Ti<sub>2</sub>TaV<sub>3</sub>C<sub>4</sub> (R-3m)
functional: DFT-r2SCAN
conventional cell volume (hexagonal axes): 662.4 Å³
number of formula units Z: 6

Rh<sub>3</sub>Mg<sub>2</sub>In (P4/mmm)
functional: r²SCAN+D3(BJ)-ATM
conventional cell volume: 91.14 Å³
number of atoms in the cell: 6

CsHfIO<sub>6</sub> (P2/c)
functional: r²SCAN+rVV10
conventional cell volume (36 atoms): 568.8 Å³

Sc2Co3Si (P63/mmc)
functional: DFT-PBEsol
conventional cell volume: 156.9 Å³
number of formula units Z: 2

Sr2Nb2O7 (Cmc21)
functional: DFT (LDA)
conventional cell volume: 584.3 Å³
number of formula units Z: 4

Mg<sub>3</sub>AlB<sub>8</sub> (P6/mmm)
functional: DFT-HSE06
conventional cell volume: 110.7 Å³
number of atoms in the cell: 12

InHBr (C2/m)
functional: WC
conventional cell volume (Z = 4): 360.9 Å³
volume per atom: 30.07 Å³

CsCl-type LiAu (Pm-3m)
functional: DFT-PBEsol
conventional cell volume: 28.69 Å³
number of atoms in the cell: 2
volume per atom: 14.35 Å³

Co<sub>5</sub>Ge (C2/m)
functional: DFT-r2SCAN
conventional cell volume: 135.7 Å³
number of formula units Z: 2
volume per atom: 11.31 Å³

WMoB (P3m1)
functional: DFT-r2SCAN
conventional cell volume: 38.57 Å³
number of atoms in the cell: 3

Ta (Im-3m)
functional: DFT-HSE06
conventional cell volume: 36.24 Å³
number of atoms in the cell: 2

CaYCu<sub>2</sub>Ge<sub>2</sub> (P-3m1)
functional: SG4
conventional cell volume (6 atoms): 114.0 Å³

parascandolaite (KMgF<sub>3</sub>)
functional: r²SCAN+rVV10
conventional cell volume (5 atoms): 61.90 Å³

Na<sub>5</sub>PS<sub>4</sub>F<sub>2</sub> (Amm2)
functional: DFT-r2SCAN
conventional cell volume: 475.7 Å³
number of formula units Z: 2

CuC<sub>4</sub>N<sub>3</sub> (Ima2)
functional: HSE06+D3
conventional cell volume (Z = 4): 471.0 Å³

WRu3Ga2 (P4/nmm)
functional: DFT-r2SCAN
conventional cell volume: 167.4 Å³
number of atoms in the cell: 12

La5LuO9 (P3m1)
functional: PET-OMat-S (machine-learned potential)
conventional cell volume: 239.3 Å³
number of atoms in the cell: 15

RbAgS (Cmcm)
functional: r²SCAN+rVV10
conventional cell volume: 341.4 Å³
number of atoms in the cell: 12
volume per atom: 28.45 Å³

NpC (R-3m)
functional: DFT-r2SCAN
conventional cell volume (hexagonal axes): 96.06 Å³
number of atoms in the cell: 6
volume per atom: 16.01 Å³

TiSnS<sub>4</sub> (P2/m)
functional: rev-vdW-DF2
conventional cell volume (Z = 1): 126.5 Å³
volume per atom: 21.08 Å³

HfPd<sub>6</sub>Sn (P4/mmm)
functional: mBEEF
conventional cell volume: 124.7 Å³
number of formula units Z: 1

1T-TiSe<sub>2</sub> (P-3m1)
functional: DFT (LDA)
conventional cell volume (3 atoms): 59.23 Å³

Sn<sub>3</sub>Mg<sub>2</sub>Se<sub>2</sub>Te<sub>3</sub> (Immm)
functional: PET-MAD-S 1.6 (machine-learned potential)
conventional cell volume (20 atoms): 560.9 Å³

MnGaB (Imma)
functional: DFT-r2SCAN
conventional cell volume: 1816 Å³
number of formula units Z: 52

LiScO<sub>2</sub> (R-3m)
functional: DFT-PBEsol
conventional cell volume (hexagonal axes): 147.7 Å³
number of atoms in the cell: 12

BaSi<sub>2</sub> (P6/mmm)
functional: SevenNet-0 (machine-learned potential)
conventional cell volume (Z = 1): 76.98 Å³

L10 AuCu
functional: DFT-PBE
conventional cell volume (Z = 1): 30.01 Å³

Na2O (Fm-3m)
functional: DFT-PBEsol
conventional cell volume (12 atoms): 169.0 Å³

CsSbTe<sub>2</sub> (R3m)
functional: PET-MAD-S 1.6 (machine-learned potential)
conventional cell volume (hexagonal axes, Z = 3): 480.7 Å³

Rb<sub>2</sub>KInSb<sub>2</sub> (Ibam)
functional: r²SCAN+rVV10
conventional cell volume: 958.8 Å³
number of atoms in the cell: 24

Cd<sub>4</sub>MnSe<sub>2</sub>Te<sub>3</sub> (Imm2)
functional: DFT-PBEsol
remark: not the ground state
conventional cell volume (Z = 2): 616.6 Å³

CaSnSiO5 (C2/c)
functional: SCAN
conventional cell volume: 389.8 Å³
number of formula units Z: 4